Compound	Space group	Theory	Remark	Result
V3AlN	Cmcm, #63	r2SCAN	-	unit-cell volume 238.4 Å³; number of atoms in the cell 20; volume per atom 11.92 Å³
Tm2CdO2Cl4	P-4m2, #115	r²SCAN+D4	-	unit-cell volume (Z = 1) 188.0 Å³
CuAu-ordered InGaP2	P-4m2, #115	LDA	-	unit-cell volume 89.41 Å³; number of formula units Z 1
CaYC4	Cmmm, #65	r2SCAN	-	unit-cell volume 174.7 Å³; number of formula units Z 2
Sc2AuCuGe2	P3m1, #156	vdW-DF3-opt2	-	unit-cell volume 104.0 Å³; number of formula units Z 1
LiAlO2	P41212	r2SCAN	-	unit-cell volume (Z = 4) 166.4 Å³
ZrTaVSi6	P2	PET-MAD-S 1.6 (machine-learned potential)	-	unit-cell volume 129.6 Å³; number of formula units Z 1
TiOsIrAl	F-43m	PET-OMAD-S (machine-learned potential)	-	unit-cell volume (Z = 4) 222.3 Å³
MgSc2S4	Fd-3m, #227	PBEsol	-	unit-cell volume (Z = 8) 1186 Å³
Y4P4TeSe3	Cm	r2SCAN	-	unit-cell volume 533.7 Å³; number of formula units Z 2
Zr3Mo2N5	R-3m, #166	PET-MAD-S 1.6 (machine-learned potential)	-	unit-cell volume (hexagonal axes) 339.2 Å³; number of formula units Z 3; volume per atom 11.31 Å³
AlSbO4	P3_121, #152	PET-OMat-S+D3(BJ) (machine-learned potential)	-	unit-cell volume 271.5 Å³; number of formula units Z 3; volume per atom 15.08 Å³
AlAs	P42/mnm	LDA	-	unit-cell volume (8 atoms) 187.8 Å³; volume per atom 23.47 Å³
In2GaAlAs4	Pmm2	LDA	-	unit-cell volume 198.4 Å³; number of formula units Z 1
C17Fe5PtO16	P-1, #2	PET-OMat-S+D3(BJ) (machine-learned potential)	-	unit-cell volume (78 atoms) 1172 Å³
Cu3B2O6	Cmmm, #65	r²SCAN+U+rVV10	-	unit-cell volume 215.4 Å³; number of atoms in the cell 22; volume per atom 9.790 Å³
MnCoS2	R-3m, #166	PBEsol	-	unit-cell volume (hexagonal axes, 12 atoms) 161.8 Å³
Sr2SnPbO6	Cm, #8	r2SCAN	-	unit-cell volume (20 atoms) 313.5 Å³
Ag24OsP7Te32	P1, #1	r²SCAN+rVV10	-	unit-cell volume (Z = 1) 1846 Å³; volume per atom 28.84 Å³
WSi2	Fddd, #70	optB88-vdW	-	unit-cell volume (24 atoms) 331.2 Å³
Ti5MoSb2	P-4m2	r2SCAN	-	unit-cell volume 139.1 Å³; number of atoms in the cell 8
NbTc2Ge	Fm-3m, #225	r2SCAN	-	unit-cell volume 239.4 Å³; number of atoms in the cell 16
AlSi3	Pmma	r2SCAN	-	unit-cell volume 1533 Å³; number of formula units Z 20
RbOH·2H2O	P4mm	PBEsol	-	unit-cell volume (Z = 1) 88.11 Å³
marcasite-type RuAs2	-	PBEsol	-	unit-cell volume 99.36 Å³; number of atoms in the cell 6; volume per atom 16.56 Å³
Ti12CO3N2	Cmm2, #35	MACE-MPA-0 (machine-learned potential)	-	unit-cell volume 447.3 Å³; number of atoms in the cell 36
Na2LiSbS4	P-42m, #111	r²SCAN+rVV10	-	unit-cell volume 284.4 Å³; number of atoms in the cell 8
ordered Mg0.4Cd0.6Se0.4Te0.6	F222, #22	HSE06	-	unit-cell volume (40 atoms) 1281 Å³; volume per atom 32.03 Å³
Hg5ZnSTe5	P3m1, #156	r²SCAN+rVV10	-	unit-cell volume 384.5 Å³; number of formula units Z 1
CoCuPt8	Cmmm, #65	HSE06	doubtful	unit-cell volume (20 atoms) 293.8 Å³; volume per atom 14.69 Å³
BaGaAlTe4	I222, #23	PBE	-	unit-cell volume (14 atoms) 508.2 Å³; volume per atom 36.30 Å³
Be4GeTe5	P3m1, #156	HSEsol	-	unit-cell volume 229.9 Å³; number of formula units Z 1